Calculated properties

| crystal | space group | theory | result |
|---|---|---|---|
| C12H16MgO8 | P21/c, #14 | r2SCAN+rVV10 | Cv (T = 50 K) 67 J/(mol K); Cv (T = 100 K) 155 J/(mol K); Cv (T = 200 K) 270 J/(mol K); Cv (T = 298 K) 359 J/(mol K); Cv (T = 600 K) 574 J/(mol K); Cv (T = 1000 K) 718 J/(mol K) |
| Pd5Pt4Al4 | I4/m, #87 | r2SCAN meta-GGA | hull distance 41 meV per atom; cohesion energy 5.22 eV atom⁻¹; total density of states (TDOS) at EF 0.35 per eV per atom; unrenormalised electronic heat capacity coefficient 10.8 mJ/(mol K²); ρ 12.52 g/cm3; formation enthalpy with spin-orbit coupling -0.772 eV atom⁻¹ |